Calculated properties

With r2SCAN, we obtain for NaRe$_3$As$_2$ (space group C2/m) a cell volume of 443.8 Å³, a number of formula units Z of 4 and a volume per atom of 18.49 Å³.
With rVV10, we obtain for Hf$_3$Se$_3$S$_2$Te (space group P1) a cell volume (9 atoms) of 235.1 Å³ and a volume per atom of 26.12 Å³.